{"formula": "Cs2Cd2Po2S", "sg": "C2/m", "xc": "r²SCAN+rVV10", "EFG tensor eigenvalue Vzz for Cs [×10²¹ V/m²]": 5.83, "asymmetry parameter η of the Cs EFG tensor": 0.09, "magnitude of the Cs quadrupole coupling constant [MHz]": 0.483, "highest nuclear quadrupole resonance frequency of cesium [MHz]": 0.103, "EFG tensor eigenvalue Vzz for Cd [×10²¹ V/m²]": -4.87, "asymmetry parameter η of the Cd EFG tensor": 0.50}
{"formula": "La2AuSn", "sg": "P21/m", "xc": "DFT-r2SCAN", "net spin moment with SOC [μB per formula unit]": 0.48}
{"formula": "Ga2InSb3", "sg": "Cc", "xc": "HSE06 + SOC", "intrinsic electrical conductivity in the most conductive direction divided by the relaxation time at 300 K [×10¹⁸ per Ω m s]": 0.00032, "intrinsic electrical conductivity in the most conductive direction divided by the relaxation time at 600 K [×10¹⁸ per Ω m s]": 0.043, "intrinsic electrical conductivity in the most conductive direction divided by the relaxation time at 900 K [×10¹⁸ per Ω m s]": 0.27, "second-highest principal conductivity over scattering time at 300 K without doping [×10¹⁸ per Ω m s]": 0.00032, "second-highest principal conductivity over scattering time at 600 K without doping [×10¹⁸ per Ω m s]": 0.043, "second-highest principal conductivity over scattering time at 900 K without doping [×10¹⁸ per Ω m s]": 0.27}
{"formula": "VDy2O5", "sg": "P21/c", "xc": "r²SCAN+U, with HSE06's ε∞", "highest optical phonon frequency for q → 0 including the nonanalytic term [cm-1]": 862, "zero-frequency birefringence": 0.825}
{"formula": "full-Heusler Fe2NbAl", "sg": "Fm-3m", "xc": "DFT-r2SCAN", "Froehlich coupling parameter of the electron polaron": 0.130, "polaronic binding energy of a conduction electron [meV]": 5.6, "effective mass of the electron polaron [m_0]": 0.26, "effective LO phonon energy ħω_LO [meV]": 43}
{"formula": "Au2NaK3As2", "sg": "Pm", "xc": "r²SCAN+rVV10", "electron m* (∥ b) [m_0]": 0.13, "electron effective mass at 16° from [10−1] [m_0]": 0.67, "electron effective mass at 18° from [101] [m_0]": 0.86}
{"formula": "BiRhCl6", "sg": "C2", "xc": "r²SCAN+rVV10", "ΔE_hull [meV/atom]": 40, "cohesive energy Ec [eV per atom]": 3.07, "calculated density [g cm⁻³]": 4.13, "formation energy with SOC [eV per atom]": -0.993}
{"formula": "In3Se4", "sg": "R-3m", "xc": "HSE12s", "near-Fermi-level density of states (DOS, window half-width ≈ 0.2 eV) [states/eV per atom]": 0.150}
{"formula": "FeVP2O10H2", "sg": "P-1", "xc": "r²SCAN+U", "effective mass of holes in a direction inclined at 19° to [011] [m_0]": 3.2, "hole effective mass at 14° from the a* axis [m_0]": 5.3, "effective mass of holes in a direction inclined at 14° to [01−1] [m_0]": 10}
{"formula": "LaScTeO6", "sg": "P-31c", "case": "at 300 K", "xc": "DFT-r2SCAN", "phonon frequency below which 50% of the heat is carried [cm-1]": 63, "phonon frequency below which 90% of the heat is carried [cm-1]": 238}
{"formula": "R-3 BaSnF6(10-10) on Fm-3m SrO(100)", "xc": "r²SCAN+rVV10 with HSE06 band edges", "valence band offset Ev(BaSnF6) − Ev(SrO) [eV]": -3.48, "conduction band offset Ec(BaSnF6) − Ec(SrO) [eV]": -0.51}
{"formula": "Au2Pd3Zr", "sg": "Cmmm", "case": "+2% biaxial strain in the (001) plane, other dimensions held", "xc": "LAK", "theoretical band-gap energy [eV]": 0.00}
{"formula": "MoAgO3F", "sg": "P21/m", "xc": "r²SCAN + SOC", "spin splitting ΔEVB [meV]": 0.00, "valence-band spin-splitting constant [eV Å]": 0.00, "spin splitting of the conduction band [meV]": 0.00, "CB spin-splitting coefficient α [eV Å]": 0.00}
{"formula": "Sn6TeSe2S3", "sg": "C2/m", "xc": "r²SCAN+rVV10", "elastic stiffness C44 [GPa]": 45.9, "elastic stiffness C55 [GPa]": 16.3, "elastic stiffness C66 [GPa]": 15.8, "elastic stiffness C15 [GPa]": 16.3, "elastic stiffness C25 [GPa]": -0.8, "elastic stiffness C35 [GPa]": -3.1}
{"formula": "CuLa2Ca", "sg": "R-3m", "xc": "DFT-PBEsol", "frequency of the lowest Γ-point optical mode (negative values denote imaginary frequencies) [cm-1]": 46.92}
{"formula": "wurtzite gallium nitride", "sg": "P63mc", "case": "fluorine interstitial neighboring oxygen substituting for nitrogen", "xc": "DFT-HSE06", "remark": "O_N–F_i(+2) can rearrange into a lower defect", "magnetic moment (q = +2) [Bohr magnetons]": 0}